DFT-r2SCAN gives tetragonal LiRaZr2F11 [I4/m] a convex hull distance ΔE_hull of 0.0 meV per atom, a cohesive energy (E_coh) of 5.62 eV per atom, a calculated density of 5.33 g/cm3 and a heat of formation with spin-orbit effects included of -4.010 eV per atom.
DFT-r2SCAN gives orthorhombic Ce3PdPt2TlPb2 [Amm2] a convex hull distance ΔE_hull of 0.0 meV per atom, a cohesive energy (E_coh) of 4.79 eV per atom and a calculated density of 11.73 g/cm3.
r2SCAN+rVV10 predicts that orthorhombic RbLiNd2Se4 [Cmcm] (remark: 4f levels left out) has a convex hull distance ΔE_hull of 0.0 meV per atom and a calculated density of 5.06 g/cm3.
r2SCAN+rVV10 predicts that orthorhombic Rb2Mg3GeP4 [C222] has a convex hull distance ΔE_hull of 19 meV per atom, a cohesive energy (E_coh) of 3.19 eV per atom and a calculated density of 2.91 g/cm3.
DFT-r2SCAN gives ZnSn3(P2O7)2 [P21/c] a convex hull distance ΔE_hull of 88 meV per atom, a cohesive energy (E_coh) of 4.94 eV per atom, a calculated density of 4.22 g/cm3 and a heat of formation with spin-orbit effects included of -2.001 eV per atom.
r2SCAN+rVV10 predicts that Rb2ZrTeS2 [Cmcm] has a convex hull distance ΔE_hull of 0.0 meV per atom, a cohesive energy (E_coh) of 4.33 eV per atom, a calculated density of 3.83 g/cm3 and a heat of formation with spin-orbit effects included of -1.609 eV per atom.
DFT-r2SCAN gives rhombohedral Li2Ba2TeO6 [R-3m] a convex hull distance ΔE_hull of 4 meV per atom, a cohesive energy (E_coh) of 4.70 eV per atom, a calculated density of 5.70 g/cm3 and a heat of formation with spin-orbit effects included of -2.276 eV per atom.
r2SCAN+rVV10 gives monoclinic Ba2SnSbAs [P2_1/m] a convex hull distance ΔE_hull of 58 meV per atom, a cohesive energy (E_coh) of 3.76 eV per atom, a calculated density of 5.11 g/cm3 and a heat of formation with spin-orbit effects included of -1.003 eV per atom.
DFT-r2SCAN gives tetragonal Rb4IrO5 [I4] a convex hull distance ΔE_hull of 26 meV per atom, a cohesive energy (E_coh) of 3.72 eV per atom, a calculated density of 5.12 g/cm3 and a heat of formation with spin-orbit effects included of -1.298 eV per atom.
DFT-r2SCAN gives monoclinic YSc3Se6 [P2_1/m] a convex hull distance ΔE_hull of 38 meV per atom, a cohesive energy (E_coh) of 5.13 eV per atom and a calculated density of 4.87 g/cm3.
r2SCAN+rVV10 gives triclinic C30H46 [P-1] a convex hull distance ΔE_hull of 60 meV per atom, a cohesive energy (E_coh) of 4.59 eV per atom and a calculated density of 1.17 g/cm3.
DFT-r2SCAN gives monoclinic CsNaBe2F6 [C2/c] a convex hull distance ΔE_hull of 35 meV per atom, a cohesive energy (E_coh) of 4.79 eV per atom and a calculated density of 3.40 g/cm3.
DFT-r2SCAN predicts that BaPb3Ti4O12 [Pmm2] has a convex hull distance ΔE_hull of 4 meV per atom, a cohesive energy (E_coh) of 5.92 eV per atom, a calculated density of 7.26 g/cm3 and a heat of formation with spin-orbit effects included of -2.708 eV per atom.
DFT-r2SCAN gives rhombohedral K2GeTe3O12 [R-3m] a convex hull distance ΔE_hull of 0.0 meV per atom, a cohesive energy (E_coh) of 4.00 eV per atom, a calculated density of 4.86 g/cm3 and a heat of formation with spin-orbit effects included of -1.403 eV per atom.
DFT-r2SCAN gives RbSrIrH6 [F-43m] a convex hull distance ΔE_hull of 0.0 meV per atom, a cohesive energy (E_coh) of 3.23 eV per atom, a calculated density of 4.96 g/cm3 and a heat of formation with spin-orbit effects included of -0.596 eV per atom.
r2SCAN+rVV10 predicts that monoclinic C4H8CuN2O4 [P2_1/c] has a convex hull distance ΔE_hull of 133 meV per atom, a cohesive energy (E_coh) of 4.52 eV per atom and a calculated density of 2.32 g/cm3.
r2SCAN+rVV10 predicts that triclinic CuTiPS5 [P-1] has a convex hull distance ΔE_hull of 0.0 meV per atom, a cohesive energy (E_coh) of 4.28 eV per atom and a calculated density of 3.02 g/cm3.
r2SCAN+U predicts that triclinic Li8CoO5F [P1] has a convex hull distance ΔE_hull of 53 meV per atom and a calculated density of 2.52 g/cm3.
DFT-r2SCAN predicts that orthorhombic Ca2ScAlSe5 [Cmc2_1] has a convex hull distance ΔE_hull of 34 meV per atom, a cohesive energy (E_coh) of 4.55 eV per atom and a calculated density of 4.17 g/cm3.
DFT-r2SCAN predicts that Cs2SnF4 [Cmcm] has a convex hull distance ΔE_hull of 12 meV per atom, a cohesive energy (E_coh) of 3.91 eV per atom, a calculated density of 4.20 g/cm3 and a heat of formation with spin-orbit effects included of -2.743 eV per atom.
r2SCAN+rVV10 predicts that BiAtCl2 [C2/m] has a convex hull distance ΔE_hull of 25 meV per atom, a calculated density of 5.67 g/cm3 and a heat of formation with spin-orbit effects included of -0.812 eV per atom.
DFT-r2SCAN gives orthorhombic SrGe2F11 [Ima2] a convex hull distance ΔE_hull of 67 meV per atom, a cohesive energy (E_coh) of 4.12 eV per atom and a calculated density of 3.22 g/cm3.
r2SCAN+U gives rhombohedral NiOsF6 [R-3] a convex hull distance ΔE_hull of 8 meV per atom, a calculated density of 6.13 g/cm3 and a heat of formation with spin-orbit effects included of -2.045 eV per atom.
r2SCAN+rVV10 gives monoclinic C4H6N8S2 [P2_1/c] a convex hull distance ΔE_hull of 337 meV per atom, a cohesive energy (E_coh) of 4.31 eV per atom and a calculated density of 1.76 g/cm3.
DFT-r2SCAN predicts that Cm2B4O9 [P-1] has a convex hull distance ΔE_hull of 2 meV per atom, a cohesive energy (E_coh) of 6.86 eV per atom, a calculated density of 7.69 g/cm3, a net magnetic moment of 0.00 μB per formula unit and a heat of formation with spin-orbit effects included of -2.991 eV per atom.
DFT-r2SCAN predicts that LiEu2RuO6 [P21/c] has a convex hull distance ΔE_hull of 0.0 meV per atom, a cohesive energy (E_coh) of 5.30 eV per atom and a calculated density of 7.26 g/cm3.
DFT-r2SCAN predicts that tetragonal Na7O2I3 [I4/mmm] has a convex hull distance ΔE_hull of 0.0 meV per atom, a cohesive energy (E_coh) of 2.86 eV per atom, a calculated density of 3.48 g/cm3 and a heat of formation with spin-orbit effects included of -1.438 eV per atom.
r2SCAN+rVV10 predicts that cubic Fr2NaAmBr6 [Fm-3m] has a convex hull distance ΔE_hull of 0.0 meV per atom, a calculated density of 5.38 g/cm3 and a heat of formation with spin-orbit effects included of -1.957 eV per atom.
r2SCAN+rVV10 predicts that triclinic C10H10CdI2N10 [P-1] has a convex hull distance ΔE_hull of 173 meV per atom, a cohesive energy (E_coh) of 4.70 eV per atom, a calculated density of 2.44 g/cm3 and a heat of formation with spin-orbit effects included of -0.078 eV per atom.
DFT-r2SCAN predicts that monoclinic BiHgOS [C2] has a convex hull distance ΔE_hull of 11 meV per atom, a cohesive energy (E_coh) of 2.84 eV per atom, a calculated density of 8.79 g/cm3 and a heat of formation with spin-orbit effects included of -0.599 eV per atom.
r2SCAN+rVV10 gives triclinic Cu(NO3)2·6H2O [P-1] a convex hull distance ΔE_hull of 0.0 meV per atom, a cohesive energy (E_coh) of 3.68 eV per atom and a calculated density of 2.22 g/cm3. Experiment gives Cu(NO3)2·6H2O (P-1) a density of 2.074 g/cm³.
r2SCAN+rVV10 predicts that orthorhombic CsCdCmTe3 [Cmcm] has a convex hull distance ΔE_hull of 0.0 meV per atom, a cohesive energy (E_coh) of 3.55 eV per atom, a calculated density of 6.43 g/cm3, a net magnetic moment of 0.00 μB per formula unit and a heat of formation with spin-orbit effects included of -1.238 eV per atom.